lead titanate (PbTiO<sub>3</sub>) (Amm2) was studied in CHGNet 0.3.0 (machine-learned potential), where its unit cell volume (10 atoms) equals 130.4 Å³. Within HSE06, Sc<sub>4</sub>GaC<sub>2</sub>Pb (P-6m2) is found to have a conventional cell volume of 143.9 Å³, a number of formula units Z of 1 and a volume per atom of 17.98 Å³. Within rVV10, Ge<sub>2</sub>Bi<sub>2</sub>STe<sub>4</sub> (R3m) is found to have a cell volume V (hexagonal axes, 27 atoms) of 853.8 Å³. Co3Fe2 (C2/m) was studied in PBEsol, where its unit-cell volume (10 atoms) equals 107.2 Å³. BaMn2Sn2 (I4/mmm) was studied in r²SCAN, where its unit cell volume (Z = 2) equals 265.8 Å³ and its volume per atom equals 26.58 Å³. Within r2SCAN+SOC, Hf<sub>2</sub>RuAl<sub>3</sub> (P6<sub>3</sub>/mmc) is found to have a cell volume V of 199.9 Å³ and a number of formula units Z of 2. Ta<sub>2</sub>Ti<sub>3</sub>Ir (R-3m) was studied in HISS, where its unit cell volume (hexagonal axes, 18 atoms) equals 297.8 Å³ and its volume per atom equals 16.54 Å³. Within rVV10, Mo<sub>3</sub>WSeS<sub>7</sub> (Cm) is found to have a cell volume of 453.9 Å³, a number of formula units Z of 2 and a volume per atom of 18.91 Å³. ScTaP<sub>2</sub> (I4<sub>1</sub>/amd) was studied in PBEsol, where its unit cell volume equals 264.4 Å³, its number of atoms in the cell equals 16 and its volume per atom equals 16.53 Å³. Within r²SCAN, YPd2 (Fd-3m) is found to have a volume of the unit cell of 447.8 Å³ and a number of formula units Z of 8. CaNiFeO(PO<sub>4</sub>)<sub>2</sub> (Pnma) was studied in r2SCAN+U, where its unit cell volume (Z = 4) equals 658.0 Å³. MgZn<sub>2</sub>CdS<sub>2</sub>Se<sub>2</sub> (Pm) was studied in r²SCAN, where its volume of the unit cell (8 atoms) equals 186.8 Å³. Ca<sub>2</sub>TaCo<sub>4</sub>Si<sub>3</sub> (P-4m2) was studied in HSE06, where its unit cell volume (10 atoms) equals 151.6 Å³. Within vdW-DF-cx, VWIrCu (Pmmm) is found to have a volume of the conventional unit cell (Z = 1) of 54.16 Å³. TiNbSi (P-62m) was studied in PBEsol, where its volume of the conventional unit cell (Z = 3) equals 139.7 Å³. PdNiCuIn (I-4m2) was studied in LDA, where its unit cell volume equals 108.2 Å³ and its number of atoms in the cell equals 8. Within WC, LiZrIrSn (F-43m) is found to have a unit cell volume (16 atoms) of 266.1 Å³. CuTlO<sub>2</sub> (P6<sub>3</sub>/mmc) was studied in LDA, where its conventional cell volume equals 117.9 Å³ and its number of formula units Z equals 2. Within r²SCAN, Na<sub>5</sub>Li<sub>2</sub>Mo<sub>3</sub>O<sub>10</sub> (C2/m) is found to have a conventional cell volume (Z = 2) of 416.4 Å³. Within r2SCAN+rVV10, NbZnPt<sub>2</sub> (P4/mmm) is found to have a conventional cell volume (Z = 1) of 61.32 Å³. Within PBEsol, NaNbN<sub>2</sub> (R-3m) is found to have a unit cell volume (hexagonal axes, Z = 3) of 141.2 Å³. Within r2SCAN+rVV10, SmAlSF<sub>4</sub> (P-1) is found to have a cell volume V of 203.6 Å³ and a number of formula units Z of 2. Eu<sub>5</sub>V<sub>3</sub>O<sub>7</sub>S<sub>6</sub> (Pmmn) was studied in r²SCAN, where its volume of the conventional unit cell (Z = 2) equals 661.1 Å³. Within r²SCAN, alpha-silicon nitride is found to have a volume of the conventional unit cell of 292.3 Å³ and a number of atoms in the cell of 28. Within PET-OMat-S+D3(BJ) (machine-learned potential), Sr<sub>4</sub>Te<sub>2</sub>BrCl<sub>3</sub> (Cm) is found to have a conventional cell volume of 645.1 Å³ and a number of formula units Z of 2. Within HSE06, Nd2Ti2O5Se2 (I4/mmm) is found to have a cell volume V of 361.0 Å³ and a number of atoms in the cell of 22. Within PBEsol, PdAs2O6 (P-31m) is found to have a unit cell volume of 95.84 Å³ and a number of formula units Z of 1. Within MACE-MPA-0 (machine-learned potential), orthorhombic perovskite calcium ruthenium trioxide is found to have a unit cell volume of 234.0 Å³, a number of formula units Z of 4 and a volume per atom of 11.70 Å³. Pb<sub>2</sub>WO<sub>5</sub> (C2/c) was studied in HSE06, where its volume of the conventional unit cell (Z = 4) equals 484.2 Å³. Within r²SCAN, CaAlGa<sub>3</sub>O<sub>7</sub> (P1) is found to have a cell volume V (24 atoms) of 317.8 Å³. magnesium orthogermanate (Mg<sub>2</sub>GeO<sub>4</sub>) (Fd-3m) was studied in rigid-ion Morse (force field), where its cell volume (Z = 8) equals 580.6 Å³ and its volume per atom equals 10.37 Å³. SnGe (P-6m2) was studied in r²SCAN, where its unit cell volume (8 atoms) equals 232.5 Å³ and its volume per atom equals 29.06 Å³.